[LDA] Ti3AlC2 (P63/mmc): cell volume (12 atoms) = 145.6 Å³